First-principles data

Calculations on Ga$_{3}$Ir$_{2}$RhTi$_{3}$ (No. 189) with r2SCAN yield a Ti 3d orbital occupancy per atom of 2.8, a Ti 3d-band center vs. E$_{F}$ (occupied states) of -2.27 eV, a Rh 4d orbital occupancy per atom of 8.3, a Rh 4d-band center vs. E$_{F}$ (occupied states) of -3.18 eV, an Ir 5d orbital occupancy per atom of 7.9 and an Ir 5d-band center vs. E$_{F}$ (occupied states) of -3.39 eV.